Calculated properties

Formula & Symmetry & Functional & Result \\
\hline
LaBiAl2O6 & I-42m & GGA-PBE & unit cell volume (Z = 2) 222.4 Å³; volume per atom 11.12 Å³ \\
Hf2CSb & P63/mmc & GGA-PBEsol & volume of the conventional unit cell 135.4 Å³; number of atoms in the cell 8 \\